Computed values

- K3TaBr8 (#186): r2SCAN+rVV10 size of the Ta NMR quadrupolar coupling CQ 62.8 MHz, highest Ta NQR frequency 13.4 MHz
- TaW2 (#227): r2SCAN polycrystalline Poisson's ratio ν (Hill average) 0.345, longitudinal wave velocity of the polycrystalline aggregate 4.734 km/s, polycrystalline shear wave velocity 2.301 km/s, elastic Debye temperature θD 297.8 K
- AgMnInS3 (#1), +2% biaxial strain parallel to (001), zero out-of-plane strain: r2SCAN total magnetic moment per atom 0.00 μB/atom
- amorphous tin-oxygen (33.3 at.% Sn and 66.7 at.% O), interstitial silver atom, site-averaged: HSE06 (remark: this method missed its lab check; a learned potential made the glass) E_vert(+1→+2) referenced to the valence band maximum 0.10 eV, unrelaxed charge transition level, energy below E_CBM, +1 → +2 in the +1 geometry 2.20 eV
- TiTaS2Te2 (P3m1): PBEsol+DMFT computed bandgap 0.00 eV
- NiAl(110) coating on YOF(0001): r2SCAN+rVV10 with HSE06 band edges φBn 2.54 eV
- ScInPo2 (#164): SCAN mean atomic volume 32.8 A^3/atom
- Cs3OCl (#62): r2SCAN+rVV10 isochoric specific heat capacity (298 K) 0.270 J/g·K
- Al2TiBr8 (#58), T/K = 300: r2SCAN+U+rVV10 lattice thermal conductivity κL of an individual 100 nm crystallite along the a axis 1.1 W m⁻¹ K⁻¹, κL along b in a single 100 nm grain 0.42 W m⁻¹ K⁻¹, lattice contribution to the thermal conductivity along c within one grain of size 100 nm 0.22 W m⁻¹ K⁻¹
- ordered Hf0.5Zr0.5O2 (#7), substitutional aluminum impurity at the hafnium site paired with a substitutional tungsten impurity at the hafnium site, ordered mixed crystal: HSE06 (remark: shallow levels aren't counted) maximum stable defect charge q 2 e
- (1 1 0) indium monoantimonide-IV surface (#63), film 13.0 angstroms in thickness: HSE06 (remark: doubtful: it includes the strain energy of another functional's geometry) surface energy 0.58 J m⁻²
- ZrNb2AlB8 (#191): r2SCAN size of the Nb NMR quadrupolar coupling CQ 24.5 MHz, highest Nb NQR frequency 4.08 MHz, main component Vzz of the EFG tensor at Al 0.84 ×10²¹ V/m², Al quadrupolar asymmetry parameter ηQ 0.00, size of the Al NMR quadrupolar coupling CQ 2.98 MHz, highest Al NQR frequency 0.894 MHz
- Ge3AsP2 (C2/m): DD-r2SCANH with spin-orbit coupling computed bandgap 1.07 eV
- SrRh5P3 (#63): r2SCAN mean atomic volume 15.9 A^3/atom
- ZrPdSi (#11): r2SCAN computed bandgap 0.00 eV
- NbS3-I (P-1): r2SCAN+rVV10 lattice contribution to the thermal conductivity at room temperature, maximized over direction (Boltzmann equation, r2SCAN functional) 21.20 W m⁻¹ K⁻¹
- a-Si0.514N0.486:H (30 at.% H, 2.530 g/cc): r2SCAN+rVV10 (remark: a learned potential made the glass; this method failed its lab check; its conductivities tend to be low) κAF(300 K) 0.950 W m⁻¹ K⁻¹, thermal diffusivity (300 K) 0.473 mm²/s
- CaNi2B2 (#15): r2SCAN size of the Ni NMR quadrupolar coupling CQ 12.9 MHz, highest Ni NQR frequency 6.72 MHz, main component Vzz of the EFG tensor at B 1.23 ×10²¹ V/m², B quadrupolar asymmetry parameter ηQ 0.24, size of the B NMR quadrupolar coupling CQ 1.20 MHz, highest B NQR frequency 0.608 MHz
- SrRh (#166): r2SCAN+rVV10 formation energy per atom -0.17 eV/atom
- Sc2AuZn (#123): PBEsol lowest q = 0 optical phonon frequency ν_opt (minus sign if imaginary) 17.88 cm⁻¹
- La2PdAg (#11): r2SCAN Ag 4d orbital occupancy per atom 9.7, mean energy of the filled silver 4d states measured from the Fermi level -5.41 eV
- RbCrW2O8 (#164): HSE06 computed minimum direct band gap 4.82 eV, computed band-gap energy (incl. SOC) 4.63 eV
- CaPdP (Pmc21): r2SCAN elastic tensor component C44 65.7 GPa, elastic tensor component C55 34.1 GPa, elastic tensor component C66 23.2 GPa
- CaLa2HfO6 (#146): r2SCAN (remark: without LO-TO splitting) ω_max(Γ) 667 cm⁻¹
- Na2LaBiO4 (#10): r2SCAN mean Bader effective charge QB of Na 0.87 e, mean Bader effective charge QB of La 2.03 e, mean Bader effective charge QB of Bi 1.77 e, mean Bader effective charge QB of O -1.38 e
- Sn2HfSiO8 (#44): r2SCAN average electron effective mass 0.31 m_e
- ZrNi2Al3 (#191): r2SCAN average interband dielectric loss factor ε″ over the 800–2500 nm band 20
- Y3ScO6 (#148), substitutional zinc impurity at the scandium site (site 1 of 2), 1/4 substitution: r2SCAN energy of substitution 7.72 eV
- CsCdSbP2 (#12): r2SCAN ρ 4.618 g/cm^3, average nearest-neighbor distance ⟨dNN⟩ 2.732 Å, cell parameter a 15.05 Å, b 4.088 Å, length of lattice vector c 10.93 Å, conventional unit-cell parameter β 113.5 °
- (1 1 0) FeSnRuO6 surface (#102), outermost layer O (out of 3 O), subsurface 2 O (out of 3 O) and Fe2Sn2Ru2O6: r2SCAN surface energy 1.06 J m⁻²
- MgCoCr4O8 (#119): r2SCAN+U shear modulus 76.4 GPa, Young modulus 202 GPa, Poisson's ratio σ 0.32, ρ 4.79 g/cm^3, bulk modulus of elasticity 192 GPa, universal elastic anisotropy (AU) 0.40
- (1 1 0) half-Heusler ZrIrAs surface (#216), film 12.9 angstroms in thickness: PBEsol surface energy 1.89 J m⁻²